Calculated properties

* SnAlAsSe (#123): DFT-PBEsol unit cell volume 87.95 Å³, number of atoms in the cell 4, volume per atom 21.99 Å³
* Pd6AlBi (Amm2): DFT-PBEsol volume of the unit cell (Z = 6) 744.6 Å³
* LiGa2BrCl6 (#5): r2SCAN+rVV10 unit cell volume 553.2 Å³, number of atoms in the cell 20
* CaSc2Te3 (#164): DFT (r2SCAN) cell volume (6 atoms) 165.1 Å³